Simulation summary

r2SCAN meta-GGA gives Cu in dilute solid solution in ScZrN₂ [P4/mmm] (remark: it replaces Sc) a heat of solution ΔH_sol at the solubility limit of 1.35 eV and a ΔV of -0.4 Å³ per solute atom. r2SCAN+rVV10 predicts that SnSbAs [P3m1] has a zz component of the Sn electric-field-gradient tensor in its principal axis system of -0.97 ×10²¹ V/m², an EFG asymmetry parameter η at the Sn site of 0.00, a zz component of the Sb electric-field-gradient tensor in its principal axis system of 0.62 ×10²¹ V/m², an EFG asymmetry parameter η at the Sb site of 0.00, an absolute value of the nuclear quadrupole coupling constant of antimony of 8.11 MHz and a frequency of the uppermost Sb NQR line of 2.43 MHz.